PBEsol gives YZn5 (P6/mmm) a conventional cell volume of 96.97 Å³, a number of atoms in the cell of 6 and a volume per atom of 16.16 Å³. PBE+D3(BJ) predicts that Os2Se3Te (P3m1) has a conventional cell volume of 127.3 Å³ and a number of formula units Z of 1.